First-principles data

- orthorhombic In3AlSb2As2 (Amm2): MS-PBEl unit cell volume 491.4 Å³, number of formula units Z 2
- rhombohedral Ta5W3 (R32): MS-B86bl volume of the unit cell (hexagonal axes) 416.0 Å³, number of formula units Z 3, volume per atom 17.33 Å³
- tetragonal Li2CdSiSe4 (I-4): PET-MAD-S 1.6 (machine-learned potential) unit cell volume (Z = 2) 387.9 Å³, volume per atom 24.24 Å³
- orthorhombic Ta4CuNi2 (Cmmm): HSE06 unit-cell volume (14 atoms) 207.2 Å³